DFT results

1. L11-ordered AuCu: MACE-MPA-0 (machine-learned potential) ΔE (vs. I41/amd phase) 53.54 meV/atom